Calculated properties

When Pu4Cl5F4 (I4/m) is calculated with r2SCAN, the net magnetic moment is 23.00 μB/formula unit.